Simulation summary

monoclinic Cs1 Ni1 S3 Sc1 (P2<sub>1</sub>/m, #11) / r2SCAN+rVV10 / net magnetic moment 0.00 μB per formula unit
monoclinic Ca1 Na2 O4 Pb1 (P2/c, #13) / DFT (PBE) / net magnetic moment 0.00 μB per formula unit
cubic B6 Fe21 Mn2 (Fm-3m, #225) / DFT (r2SCAN) (remark: the magnetic order is undecided) / net magnetic moment 42.16 μB per formula unit
orthorhombic Mn4 O6 Pb1 Sr1 (Cmmm, #65) / DFT (PBE) (remark: another spin order may be lower) / net magnetic moment 15.23 μB per formula unit
monoclinic Au4 Cr1 (C2/m, #12) / hybrid DFT (HSE06) / net magnetic moment 0.00 μB per formula unit
tetragonal Bi1 Fe2 Ga1 Pr1 (I4mm, #107) / DFT (LDA) (remark: 4f moments left out; another spin order may be lower) / net magnetic moment 1.54 μB per formula unit
orthorhombic Cu1 H1 K2 Mn2 S4 (Aem2, #39) / DFT (r2SCAN) / net magnetic moment 0.00 μB per formula unit
tetragonal Ba2 N4 Sn1 Ti1 (P4/nmm, #129) / DFT (r2SCAN) / net magnetic moment 0.00 μB per formula unit
hexagonal Fe6 Ge6 Mn1 (P6/mmm, #191) / DFT (PBEsol) / net magnetic moment 12.06 μB per formula unit
cubic Cu1 I4 K3 (I-43m, #217) / r2SCAN+rVV10 / net magnetic moment 0.00 μB per formula unit
ReIr (Pmma) / DFT (PBE) / net magnetic moment 0.00 μB per formula unit
Zr2TeS3 (P-3m1) / r2SCAN+rVV10 / net magnetic moment 0.00 μB per formula unit